DFT results

Compound	Theory	Remark	Vacuum WF of the gate electrode with the dielectric removed [eV]
largely disordered HfPt in contact with a-HfO$_2$, interfacial oxygen 4.5 nm⁻²	r²SCAN	a learned potential made the glass	4.178